## AlIn₄Ag₃Sr₂ (No. 115)
DFT-r2SCAN results
unscreened Drude plasma frequency ħω_p: 5.25 eV
smallest eigenvalue of the unscreened plasma frequency tensor: 4.28 eV
position of the lowest plasmon resonance: 10.76 eV
−Re(ε)/Im(ε) at a wavelength of 633 nm: 0.52
solar absorptance at zero transmittance: 34 %
daylight transmission at 10 nm thickness: 35 %

## Ba₂ZrO₄(001) (I4/mmm) covered by BaF₂(110) (Fm3̄m), lattice match 2
r2SCAN+rVV10 results
work per unit area to separate the interface into two free surfaces: 0.518 J m⁻²
shortest interatomic distance across the interface: 2.65 Å
interfacial dipole shift: 0.0716 eV

## SiC(111)A (F4̄3m) covered by AlN(0001)B (P6₃mc), lattice match 2
r2SCAN+rVV10 results
work per unit area to separate the interface into two free surfaces: 7.19 J m⁻²
shortest interatomic distance across the interface: 1.82 Å
interfacial dipole shift: -1.69 eV

## LiNi4Cd (F-43m)
DFT-r2SCAN results
Ni 3d PDOS at E_F (states/eV/Ni atom): 0.76
Cd 4d PDOS at E_F (states/eV/Cd atom): 0.007

## VCsOF₃ (No. 55)
r2SCAN+U and HSE06 results
frequency of the highest polar LO mode: 1045 1/cm

## In₄Pd₂IrBa (No. 166)
DFT-r2SCAN results
remark: metallic, and in good metals electrons carry most of the heat
K/μ: 2.27
longitudinal wave velocity: 3.49 km s⁻¹
transverse sound velocity: 1.84 km s⁻¹
average sound speed v_avg: 2.06 km s⁻¹
Debye temperature: 215 K
glass limit of κ_lat: 0.49 W m⁻¹ K⁻¹

## Au₆Ag₂Si (No. 189)
DFT-r2SCAN results
bulk resistivity times mean free path along the axis where the product is largest: 20.8 ×10⁻¹⁶ Ω m²

## BiIn₂YSeS₃ (No. 6)
r2SCAN+rVV10 results
formation energy: -1.04 eV/atom